Calculated properties

- Cu4Sb (I4/m): r2SCAN meta-GGA (remark: metallic, and in good metals electrons carry most of the heat) ratio of bulk modulus to shear modulus 4.35, longitudinal sound velocity vL 4.18 km/s, transverse sound velocity 1.75 km/s, average acoustic velocity 1.98 km/s, TD 246 K, minimum lattice contribution to the thermal conductivity 0.74 W m⁻¹ K⁻¹
- CaCTeO5 (#61): r²SCAN+U, scaled to measurement r²SCAN+U emission energy Eem of Mn²⁺ 2.24 eV
- ZnIn2SeS3 (#1): r2SCAN meta-GGA E_f -0.80 eV per atom
- U3ZrSb5 (P63/mcm): r²SCAN+rVV10 theoretical density 10 g/cm³
- quartz (SiO2) (#154), Li interstitial neighboring a vacancy on the Si sublattice: HSE06 hybrid DFT (remark: the host may rearrange around v_Si–Li_i(+1); shallow levels aren't counted) upper limit of the stable charge-state range 1 e
- LaAuZn2Ga (#44): r2SCAN meta-GGA lanthanum 5d occupation number per atom 2.4, occupied La 5d band centre relative to EF -2.08 eV, lanthanum 4f occupation number per atom 0.2, occupied La 4f band centre relative to EF -1.67 eV, gold 5d occupation number per atom 9.6, occupied Au 5d band centre relative to EF -4.83 eV
- NaSr2MgRe2O9 (#123), (102) slab: r2SCAN meta-GGA specific surface energy 0.86 J m⁻²
- A15 Ti3Ir (Pm-3n): DFT (PBEsol) N(E) within ~0.2 eV of EF 1.344 states/eV per atom
- Na2C2O4N8·3H2O (#5): r2SCAN meta-GGA maximum longitudinal piezoelectric stress coefficient 0.12 C/m2, absolute hydrostatic piezoelectric constant dh 0.4 pC/N, square of the maximum thickness-mode electromechanical coupling factor 0.5 %, maximum effective transverse piezoelectric coefficient e31,f 0.18 C/m2, largest energy harvesting figure of merit e31,f²/ε 0.81 GPa
- CoAl4As4Se (#160): HSE06 hybrid DFT calculated band gap 1.51 eV
- HfPd4Zn5 (P4/mmm), (110) surface, 8.7 Å film: MACE-MPA-0 (machine-learned potential) specific surface energy 1.25 J m⁻²
- Co5PdPt2 (#139): r2SCAN meta-GGA unscreened Drude plasma energy 6.29 eV, smallest principal value of unscreened ħω_p 6.22 eV, quasi-static Q_LSPR (−ε1/ε2) at 633 nm 0.35, αs (opaque sample) 30 %, VLT (10 nm film) 16 %, width of the energy range where the principal components of Re ε differ in sign 0.00 eV
- Mg16ZnAl12 (I-43m): r2SCAN meta-GGA PDOS(EF) of zinc 3d orbitals per eV per atom of Zn 0.005, PDOS(EF) of aluminum 3p orbitals per eV per atom of Al 0.31
- Mg2NiO4 (Imma): r²SCAN+U Fröhlich coupling constant α for electrons 1.35, electron polaron stabilization energy 96 meV, electron-polaron mass m_pol 1.5 m₀, hole Fröhlich parameter αh 1.89, hole-polaron binding energy Eb 138 meV, hole polaron effective mass 3.9 m₀
- hcp Ru, neutral Ru vacancy, Ru-rich: r2SCAN meta-GGA unrelaxed formation energy E_f 2.89 eV, ΔM_tot 0.0 Bohr magnetons
- ordered Mg0.5Zn0.5Se (#160), (10-14) slab, terminated by half a plane of MgZn over 2 Se, from the bulk band edges: HSE06 hybrid DFT surface IP 6.32 eV
- P63/mmc Ti3Al(0001) on Fd-3m Si(111): r²SCAN+rVV10 shortest nearest-neighbour distance across the interface 2.46 Å, interface dipole -0.294 eV
- C14H13AgClN5O4 (#11): r²SCAN+rVV10 shifted to the HSE06 gap direct absorption onset at α = 1 μm⁻¹ 2.96 eV, calculated absorption threshold measured from the band-gap energy 0.13 eV, direct absorption onset at α = 10 μm⁻¹ 3.54 eV, coefficient of direct absorption for 589 nm light 0.00 per μm, maximum theoretical PV efficiency for a 0.5-micrometer-thick absorber (direct absorption only) 3.8 %
- GaAl4B3As8 (#8): HSE06@PBE calculated band gap 1.22 eV
- PdAu4In2 (#65): r2SCAN meta-GGA elastic modulus c44 21.2 GPa, elastic modulus c55 34.8 GPa, elastic modulus c66 32.0 GPa
- YMgZn (#189), (10-10) slab, terminated by Y over Zn: r2SCAN meta-GGA specific surface energy 1.33 J m⁻²
- BaLaCrTiO6 (#216): HSE06 hybrid DFT calculated lowest direct bandgap 3.53 eV
- MnB (#63), -1.6% biaxial strain parallel to (010): PBEsol+DMFT maximum long-time d-shell magnetic moment in the paramagnetic phase 0.987 Bohr magnetons, largest equal-time local magnetic moment of any d shell 2.106 Bohr magnetons, quasiparticle mass renormalisation 2.402
- RbBrO4 (#62): r2SCAN meta-GGA compression modulus 17 GPa